Calculated properties

CsLiUCl₅ in C2/c / r2SCAN+U / unit cell volume: 1103 Å³ / number of atoms in the cell: 32